At the r²SCAN+rVV10 level, Sb2 Tb1 (Cmce) shows an electrons per atom (filled shells, Tb 5d) of 2.2, a band centre from the Fermi level (filled shells, Tb 5d) of -2.49 eV, an electrons per atom (filled shells, Sb 5s) of 1.6, a band centre from the Fermi level (filled shells, Sb 5s) of -9.20 eV, an electrons per atom (filled shells, Sb 5p) of 3.5 and a band centre from the Fermi level (filled shells, Sb 5p) of -2.61 eV.
At the DFT-r2SCAN level, double perovskite Sr$_2$HoTaO$_6$ shows an electrons per atom (filled shells, Ho 5d) of 1.3, a band centre from the valence band top (filled shells, Ho 5d) of -2.21 eV, an electrons per atom (filled shells, Ta 5d) of 2.3, a band centre from the valence band top (filled shells, Ta 5d) of -3.08 eV, an electrons per atom (filled shells, O 2p) of 5.1 and a band centre from the valence band top (filled shells, O 2p) of -1.55 eV.
At the r²SCAN+U level, Mn1 Na6 O4 (P6$_3$mc) shows an electrons per atom (filled shells, Mn 3d) of 5.3, a band centre from the valence band top (filled shells, Mn 3d) of -2.34 eV, an electrons per atom (filled shells, O 2p) of 5.4 and a band centre from the valence band top (filled shells, O 2p) of -2.34 eV.
According to DFT-r2SCAN, Al1 O8 Si3 Tl1 (P$\bar{1}$) has an electrons per atom (filled shells, Tl 6s) of 1.9, a band centre from the valence band top (filled shells, Tl 6s) of -1.85 eV, an electrons per atom (filled shells, Tl 6p) of 0.4, a band centre from the valence band top (filled shells, Tl 6p) of -2.30 eV, an electrons per atom (filled shells, Al 3p) of 0.7 and a band centre from the valence band top (filled shells, Al 3p) of -3.53 eV.
According to DFT-r2SCAN, S9 Sc4 Zr2 (P$\bar{3}$c1) has an electrons per atom (filled shells, Sc 3d) of 1.6, an electrons per atom (filled shells, Zr 4d) of 2.7, an electrons per atom (filled shells, S 3p) of 4.8 and a band centre from the Fermi level (filled shells, S 3p) of -4.08 eV.
At the r²SCAN+U level, CrHfNbO6 (P42nm) shows an electrons per atom (filled shells, O 2p) of 4.9 and a band centre from the valence band top (filled shells, O 2p) of -3.12 eV.
According to DFT-r2SCAN, Ag2Au5Ga (Pbam) has an electrons per atom (filled shells, Ga 4p) of 2.5 and a band centre from the Fermi level (filled shells, Ga 4p) of -4.34 eV.
At the DFT-r2SCAN level, Ti1 Zn1 (Pmma) shows an electrons per atom (filled shells, Ti 3d) of 3.2, a band centre from the Fermi level (filled shells, Ti 3d) of -1.53 eV, an electrons per atom (filled shells, Zn 3d) of 9.9 and a band centre from the Fermi level (filled shells, Zn 3d) of -7.36 eV.
At the r²SCAN+U level, Ba1 Mn1 O8 Se2 (R$\bar{3}$) shows an electrons per atom (filled shells, Ba 5p) of 6.0, a band centre from the valence band top (filled shells, Ba 5p) of -11.56 eV, an electrons per atom (filled shells, Mn 3d) of 5.1, a band centre from the valence band top (filled shells, Mn 3d) of -1.90 eV, an electrons per atom (filled shells, Se 4p) of 1.4 and a band centre from the valence band top (filled shells, Se 4p) of -6.57 eV.
At the r²SCAN+rVV10 level, Co1 Fe1 La2 (R3m) shows an electrons per atom (filled shells, Co 3d) of 7.8 and a band centre from the Fermi level (filled shells, Co 3d) of -2.01 eV.
According to DFT-r2SCAN, Co2 Cu1 Zr5 (I4/mcm) has an electrons per atom (filled shells, Zr 4d) of 3.2, a band centre from the Fermi level (filled shells, Zr 4d) of -1.98 eV, an electrons per atom (filled shells, Co 3d) of 7.8, a band centre from the Fermi level (filled shells, Co 3d) of -2.18 eV, an electrons per atom (filled shells, Cu 3d) of 9.6 and a band centre from the Fermi level (filled shells, Cu 3d) of -3.47 eV.
According to r²SCAN+U, Mg9Fe3Al8Si12O48 (P1) has an electrons per atom (filled shells, Fe 3d) of 6.2, a band centre from the valence band top (filled shells, Fe 3d) of -3.22 eV, an electrons per atom (filled shells, Al 3p) of 0.7, a band centre from the valence band top (filled shells, Al 3p) of -6.08 eV, an electrons per atom (filled shells, Si 3p) of 0.9 and a band centre from the valence band top (filled shells, Si 3p) of -5.90 eV.